Calculated properties

Al₅Cu₃ (Fmm2, #42) was studied in DFT (r2SCAN), where its unit cell volume equals 446.5 Å³ and its number of atoms in the cell equals 32.

Within r²SCAN+rVV10, GaMgAgTe₃ (C222₁, #20) is found to have a conventional cell volume of 747.8 Å³ and a number of formula units Z of 4.

Nb₂CrTaC₄ (C2/m, #12) was studied in DFT-PBEsol, where its cell volume V (Z = 2) equals 167.3 Å³ and its volume per atom equals 10.45 Å³.

Nb₂CaS₆ (C2/m, #12) was studied in DFT (r2SCAN), where its cell volume (Z = 2) equals 441.4 Å³.

Hg₃K₆O (C2/m, #12) was studied in hybrid DFT (HSE06), where its cell volume V equals 789.6 Å³, its number of atoms in the cell equals 20 and its volume per atom equals 39.48 Å³.

AlScCdS₂Te₂ (C2, #5) was studied in DFT-PBEsol, where its unit-cell volume equals 399.8 Å³, its number of atoms in the cell equals 14 and its volume per atom equals 28.56 Å³.

Within DFT (r2SCAN), anatase-type zirconia is found to have a volume of the conventional unit cell (Z = 4) of 172.3 Å³ and a volume per atom of 14.36 Å³.

Sn₃TiO₆ (P4/mmm, #123) was studied in DFT-PBEsol, where its unit cell volume (10 atoms) equals 126.4 Å³ and its volume per atom equals 12.64 Å³.